When alpha-cadmium(II) chromate is calculated with r2SCAN, the density is 4.41 g/cm³, the energy above competing phases is -109 meV/atom and the cohesive energy is 4.36 eV/atom. Experimentally, it has a density of 4.5 g/cm³ (orthorhombic, 298 K). When Pd2Cu4Sn in P4/nmm is calculated with r2SCAN, the density is 9.76 g/cm³, the energy above competing phases is 92 meV/atom, the cohesive energy is 4.00 eV/atom and the states at Fermi level is 0.30 per eV per atom. When KVBr3 in #62 is calculated with r²SCAN+rVV10, the density is 3.85 g/cm³ and the cohesive energy is 3.63 eV/atom. We ran r2SCAN on FeB2 (iron diboride) in #59 and found that its density is 5.65 g/cm³, its cohesive energy is 5.79 eV/atom and its states at Fermi level is 0.18 per eV per atom. We ran r2SCAN on Nd2Ti2O5Se2 in #12 and found that its density is 4.81 g/cm³ and its energy above competing phases is 78 meV/atom. We ran r2SCAN on Pt2HfSi in P63/mmc and found that its density is 15.05 g/cm³, its cohesive energy is 6.63 eV/atom and its states at Fermi level is 0.67 per eV per atom. We ran PBEsol on USnTe in #129 and found that its density is 10.32 g/cm³ and its states at Fermi level is 2.31 per eV per atom. When USnTe (P4/nmm) is measured, the density is 9.7 g/cm³ (tetragonal, calculated from X-ray cell). When LaRhAs in #109 is calculated with r2SCAN, the density is 7.96 g/cm³, the energy above competing phases is -4 meV/atom, the cohesive energy is 5.36 eV/atom and the states at Fermi level is 0.51 per eV per atom. When CsAsH2 in #127 is calculated with r²SCAN+rVV10, the density is 3.81 g/cm³, the energy above competing phases is -21 meV/atom and the cohesive energy is 2.47 eV/atom. We ran PBE on ordered NaBr0.5Cl0.5 in #166 and found that its density is 2.65 g/cm³, its energy above competing phases is 6 meV/atom and its cohesive energy is 2.95 eV/atom. When WNiB2 in #62 is calculated with r2SCAN, the density is 12.03 g/cm³, the energy above competing phases is 33 meV/atom and the states at Fermi level is 0.22 per eV per atom. We ran r²SCAN+rVV10 on ordered BiSe0.5S0.5 in #156 and found that its density is 7.62 g/cm³, its energy above competing phases is 18 meV/atom, its cohesive energy is 3.07 eV/atom and its states at Fermi level is 0.057 per eV per atom. We ran r²SCAN+rVV10 on Tl2Cd3PoTe3 in #164 and found that its density is 7.13 g/cm³, its energy above competing phases is 53 meV/atom and its cohesive energy is 2.44 eV/atom. When Sc2Ir5SiB2 in #127 is calculated with r2SCAN, the density is 13.94 g/cm³, the energy above competing phases is -24 meV/atom, the cohesive energy is 7.00 eV/atom and the states at Fermi level is 0.24 per eV per atom. When KCuS2 in #63 (treated as non-magnetic) is calculated with r2SCAN, the density is 2.48 g/cm³ and the cohesive energy is 3.33 eV/atom. We ran r2SCAN on KPt4Ge2 in #65 and found that its density is 12.51 g/cm³, its cohesive energy is 4.85 eV/atom and its states at Fermi level is 0.37 per eV per atom.